Simulation summary

[DFT (r2SCAN)] Ba2Au6GaAl [C2/m]: E above hull = 47 meV/atom, cohesive energy Ec = 3.73 eV per atom, N(EF) = 0.34 per eV per atom, γ_band = 7.9 mJ/(mol K²), D_calc = 10.47 g/cm³, ΔHf (incl. SOC) = -0.622 eV per atom
[r²SCAN+rVV10] hexagonal In6GaBi4 [P-6m2, #187]: E above hull = 143 meV/atom, cohesive energy Ec = 2.53 eV per atom, N(EF) = 0.44 per eV per atom, γ_band = 11.3 mJ/(mol K²), D_calc = 8.32 g/cm³, ΔHf (incl. SOC) = 0.102 eV per atom
[DFT (r2SCAN)] orthorhombic V5Sn [Cmmm, #65]: E above hull = 37 meV/atom, cohesive energy Ec = 4.50 eV per atom, N(EF) = 0.92 per eV per atom, γ_band = 13.02 mJ/(mol K²), D_calc = 7.06 g/cm³, ΔHf (incl. SOC) = -0.061 eV per atom
[DFT (r2SCAN)] tetragonal Hf2Nb2Rh [I4/mmm, #139]: E above hull = 0.0 meV/atom, cohesive energy Ec = 6.61 eV per atom, N(EF) = 0.94 per eV per atom, γ_band = 11.10 mJ/(mol K²), D_calc = 11.73 g/cm³, ΔHf (incl. SOC) = -0.408 eV per atom